Calculated properties

Task: estimate the HSE06 hybrid DFT result for a-As47S41.3Se11.7 (remark: a learned potential made the glass).
Answer: calculated bandgap without tail states 2.435 eV

Q: What does HSE06 hybrid DFT give for a-As54Te46 (remark: a learned potential made the glass)?
A: The calculated bandgap without tail states is 1.340 eV.

Q: What does HSE06 hybrid DFT give for a-As25Ge20Ga15S40 (remark: a learned potential made the glass)?
A: The calculated bandgap without tail states is 2.14 eV.